Calculated properties

At the r²SCAN+rVV10, harmonic, at constant volume level, rhombohedral Cs2Rb3AgSb2 [R3m, #160] shows a harmonic heat capacity at 298 K by r2SCAN of 197.6 J/(mol K).

According to r²SCAN, harmonic, at constant volume, tetragonal Hf2CoCuSn2 [I-42d, #122] (element: Sn) has a harmonic heat capacity at 298 K by r2SCAN of 141.6 J/(mol K).

According to r²SCAN+rVV10, harmonic, at constant volume, La3SnC [Pm-3m] has a harmonic heat capacity at 298 K by r2SCAN of 119.0 J/(mol K).

At the r²SCAN+rVV10, harmonic, at constant volume level, tetragonal RbOH·2H2O [I4mm, #107] shows a harmonic heat capacity at 298 K by r2SCAN of 115.2 J/(mol K).